First-principles data

| compound | space group | system | experiment | functional | remark | result |
|---|---|---|---|---|---|---|
| B1 calcium polonide | - | free carriers (electrons) | - | HSE06 with spin–orbit coupling | - | Seebeck coefficient (1e+18 cm⁻³ doping, 300 K) -477 uV/K; Seebeck coefficient (1e+19 cm⁻³ doping, 300 K) -281 uV/K; Seebeck coefficient (1e+20 cm⁻³ doping, 300 K) -110 uV/K; Seebeck coefficient (1e+21 cm⁻³ doping, 300 K) -28 uV/K |
| ScNiRhSn | F-43m | - | - | DFT (r2SCAN) | - | interband imaginary permittivity ε″ at 0.5 eV 76; interband imaginary permittivity ε″ at 0.75 eV 28; interband imaginary permittivity ε″ at 1 eV 20; interband imaginary permittivity ε″ at 1.25 eV 9.8; interband imaginary permittivity ε″ at 1.5 eV 18; interband imaginary permittivity ε″ at 2 eV 14 |
| CsInI₂ | R3̄m | - | - | DFT (r2SCAN) | - | frequency of the lowest Γ-point optical mode (negative values denote imaginary frequencies) 30.20 cm^-1; average electronic part of the relative permittivity 3.808; mean long-wavelength refractive index 1.952; optical anisotropy Δn (ne − no) -0.115 |
| ScZrPdPt | F-43m | - | - | DFT (r2SCAN) | - | shortest Sc–Pd bond length 2.87 Å; shortest Sc–Pt bond length 2.87 Å; shortest Zr–Pd bond length 2.87 Å |
| Ca₂ZrTiO₆ | P2₁/c | at a temperature of 300 K | - | DFT (r2SCAN) | - | intragranular κ_lat along the a axis (grain size 100 nm) 3.6 W/(m K); grain-interior phonon thermal conductivity parallel to b at 100 nm grain size 3.5 W/(m K); lattice thermal conductivity along the c axis within a single 100 nm grain 3.4 W/(m K) |
| Cu₂CdSiTeSe₃ | Cm | - | - | DFT (r2SCAN) | signs depend on the cell's orientation | piezoelectric strain coefficient d11 0.2 pC/N; piezoelectric strain coefficient d12 0.2 pC/N; piezoelectric strain coefficient d13 -1.0 pC/N; piezoelectric strain coefficient d15 4.1 pC/N; piezoelectric strain coefficient d24 -4.2 pC/N; piezoelectric strain coefficient d26 -1.5 pC/N |
| rhombohedral lithium niobate | R3c | - | shear modulus 66.86 GPa (trigonal, single crystal, 298 K, Hill average of single-crystal constants, adiabatic, ultrasonic pulse), Young's modulus 170 GPa, Poisson's ratio 0.25, C11 203 GPa (single crystal), C12 53 GPa (single crystal), C13 75 GPa (single crystal, constant field) | r2SCANh | - | shear modulus of a randomly oriented polycrystal 69.2 GPa; isotropic Young's modulus 174 GPa; isotropic transverse contraction ratio 0.257; single-crystal elastic constant C11 212 GPa; single-crystal elastic constant C12 63.0 GPa; single-crystal elastic constant C13 70.4 GPa |
| Au₂P₃ | C2/m | - | - | HSE06 with spin–orbit coupling | - | S (undoped, 300 K) -15 uV/K; S (undoped, 600 K) -16 uV/K; S (undoped, 900 K) -14 uV/K |